Calculated properties

When InTi4N3 (space group P63/mmc) is calculated with r²SCAN, the zz component of the In electric-field-gradient tensor in its principal axis system is -20.7 ×10²¹ V/m², the electric field gradient asymmetry η at the indium nucleus is 0.00, the absolute value of eQV_zz/h at the indium nucleus is 386 MHz and the frequency of the uppermost In NQR line is 64.3 MHz.